DFT results

K5Mo11O31 (#1)
functional: r²SCAN+U
mass per unit volume: 4.83 g/cm^3
DOS(EF): 0.07 per eV per atom

CuFeF5 (#15)
functional: DFT-PBE
mass per unit volume: 2.68 g/cm^3
E_hull (compound itself excluded from the hull): 28 meV per atom
cohesive energy per atom: 3.91 eV atom⁻¹